Calculated properties

Q: What does r2SCAN meta-GGA give for AuAs (P42/mmc)?
A: The unit cell volume is 96.96 Å³ and the number of formula units Z is 2.

Q: What does r2SCAN meta-GGA give for MoCoZn2 (P4mm, tetragonal)?
A: The unit cell volume is 53.32 Å³ and the number of formula units Z is 1.

Task: estimate the DFT-LDA result for WN (Fm-3m).
Answer: unit cell volume 78.23 Å³, number of atoms in the cell 8 and volume per atom 9.778 Å³

Q: What does HSE06 hybrid DFT give for NbV2SiC4 (P3m1, trigonal)?
A: The unit cell volume is 92.63 Å³ and the number of formula units Z is 1.